1. CsKPo (Pnma, No. 62): r²SCAN+rVV10 shortest K–Po bond length 3.52 Å, shortest Cs–Po bond length 3.93 Å
2. Cl8Co2RbSc (C2/m, No. 12): r²SCAN+U+rVV10 shortest Co–Cl bond length 2.21 Å, shortest Sc–Cl bond length 2.47 Å, shortest Rb–Cl bond length 3.31 Å
3. ordered Ba0.5Ca1.5Ag (C2/m, No. 12): r2SCAN meta-GGA first-neighbor distance r(Ag–Ag) 3.00 Å, shortest Ca–Ag bond length 3.08 Å, shortest Ba–Ag bond length 3.39 Å
4. AlZn2Zr3 (Cmmm, No. 65): r2SCAN meta-GGA shortest Zr–Zn bond length 2.87 Å, shortest Zr–Al bond length 2.90 Å
5. ordered Cu2Te0.5Se2.5 (Pmmn, No. 59): r2SCAN meta-GGA shortest Cu–Se bond length 2.33 Å, first-neighbor distance r(Se–Se) 2.38 Å, shortest Cu–Te bond length 2.52 Å
6. B2Nb2Ru5Sb (P4/mbm, No. 127): r2SCAN meta-GGA shortest Ru–B bond length 2.17 Å, shortest Ru–Sb bond length 2.64 Å, shortest Nb–B bond length 2.72 Å
7. Sr2Sb2Te (I4/mmm): r²SCAN+rVV10 first-neighbor distance r(Sb–Sb) 3.05 Å, shortest Sr–Sb bond length 3.39 Å, shortest Sr–Te bond length 3.56 Å
8. MgCdS2 (P-4m2): r2SCAN meta-GGA shortest Mg–S bond length 2.45 Å, shortest Cd–S bond length 2.54 Å
9. Cd9K14Tl21 (P-62m, No. 189): r2SCAN meta-GGA first-neighbor distance r(Cd–Cd) 2.85 Å, shortest Cd–Tl bond length 2.99 Å, first-neighbor distance r(Tl–Tl) 3.10 Å, shortest K–Tl bond length 3.57 Å, shortest K–Cd bond length 3.68 Å
10. GaHg2LiS4 (I-42m, No. 121): r2SCAN meta-GGA shortest Ga–S bond length 2.29 Å, shortest Li–S bond length 2.47 Å, shortest Hg–S bond length 2.56 Å
11. cubic Cu5Lu: r2SCAN meta-GGA first-neighbor distance r(Cu–Cu) 2.42 Å, shortest Lu–Cu bond length 2.86 Å
12. YSbAt6 (C2): r²SCAN+rVV10 shortest Sb–At bond length 3.11 Å, shortest Y–At bond length 3.11 Å
13. Br5PbPd (C2/c, No. 15): r²SCAN+rVV10 shortest Pd–Br bond length 2.46 Å, shortest Pb–Br bond length 3.05 Å
14. BiLaO3 (R3c, No. 161): r2SCAN meta-GGA shortest Bi–O bond length 2.20 Å, shortest La–O bond length 2.38 Å
15. Br4FeLiTl (I-4, No. 82): r²SCAN+U+rVV10 shortest Fe–Br bond length 2.50 Å, shortest Li–Br bond length 2.50 Å, shortest Tl–Br bond length 3.29 Å
16. Cu9O2(PO4)4(OH)2 (P-1): r²SCAN+U shortest H–O bond length 0.99 Å, shortest P–O bond length 1.53 Å, shortest Cu–O bond length 1.91 Å